Calculated properties

ZnRb<sub>2</sub>GeTe<sub>4</sub> (I-42m, No. 121) by PBE0 -> conventional cell volume 560.7 Å³, number of atoms in the cell 16
ZnMn<sub>2</sub>Li<sub>3</sub>P<sub>3</sub> (Imm2, No. 44) by r2SCAN+rVV10 -> unit cell volume 288.4 Å³, number of atoms in the cell 18, volume per atom 16.02 Å³
WVC<sub>2</sub> (R3m, No. 160) by r2SCAN -> unit cell volume (hexagonal axes) 232.6 Å³, number of atoms in the cell 24
In<sub>4</sub>NP<sub>3</sub> (P3m1, No. 156) by PBEsol -> unit cell volume 182.1 Å³, number of formula units Z 1
SnAg<sub>2</sub>Tl<sub>2</sub>S<sub>4</sub> (Ibam, No. 72) by r2SCAN -> volume of the unit cell (Z = 4) 916.2 Å³
Al<sub>4</sub>RuSr (Pmma, No. 51) by r2SCAN -> unit cell volume (Z = 2) 241.4 Å³
Co<sub>5</sub>Nb (Cmmm, No. 65) by r2SCAN+rVV10 -> volume of the unit cell 139.1 Å³, number of formula units Z 2
Zr<sub>3</sub>CN<sub>2</sub> (P-3m1, No. 164) by PET-OMat-S (machine-learned potential) -> cell volume 149.6 Å³, number of atoms in the cell 12, volume per atom 12.47 Å³